1. scandium sesquiselenide in C2/m: r2SCAN with spin–orbit coupling (remark: The undoped crystal's own electrons and holes change the coefficient by 10 μV/K or more up to 10¹⁸ per cm³ at 900 K, and the second set's often at heavier doping and lower temperature too. Those values hang on the gap, and on giving electrons and holes the same relaxation time. r2SCAN usually makes a gap too narrow. HSE06 gives these bands a gap of 1.24 eV) σ/τ (undoped, 600 K) 0.0029 ×10¹⁸ per Ω m s, σ/τ (undoped, 900 K) 0.070 ×10¹⁸ per Ω m s
2. Ca2Al2Sn2O9 in Pbcn, La incorporated on the Ca sublattice, at the allowed chemical potentials that minimize its formation energy: r2SCAN with HSE06 band edges (remark: further charges may be stable) energy of formation for net charge +1 with the electron chemical potential at the VBM -3.01 eV, energy of formation for net charge -1 with the electron chemical potential at the VBM 6.98 eV
3. CaAl3 in P63/mmc: r²SCAN bulk modulus B 63 GPa
4. cubic Li2AgSb(110) on β-Li3Sb(110): r2SCAN+rVV10 W_sep 1.36 J/m^2, smallest cross-interface atomic separation 2.77 angstrom, dipole-induced potential shift at the interface 0.276 eV